DFT results

Calculations on orthorhombic Ca₃RhP₂ (Pnma, no. 62) with DFT-r2SCAN yield a ΔE_hull of 65 meV/atom, a cohesive energy per atom of 4.21 eV/atom, a Fermi-level density of states of 0.30 per eV per atom, a Sommerfeld parameter γ from the bare DOS at EF of 4.20 mJ/(mol K²) and a ρ of 3.53 g/cm3.